First-principles data

According to r2SCAN, Cd₂In₃MgSc₆ in C2/m, No. 12 has a unit cell dimension a of 10.02 Å, a b lattice parameter of 7.071 Å, a cell length c of 7.907 Å, a mass per unit volume of 5.384 g/cm^3, an average distance from each atom to its closest neighbor of 3.032 Å and a ∠(a, c) of the conventional cell of 108.1 deg.